Calculated properties

LiPb4Rh in I4/mcm, no. 140 by r2SCAN+rVV10, for the best-conducting or the mean polarisation -> Epl of the lowest plasmon mode (best-conducting or average polarization) 12.87 eV
N8ScZr7 in P-6m2, no. 187 by r2SCAN+rVV10, for the best-conducting or the mean polarisation (remark: above a zero of ε1 at 2.47 eV that is too damped to count) -> Epl of the lowest plasmon mode (best-conducting or average polarization) 13.99 eV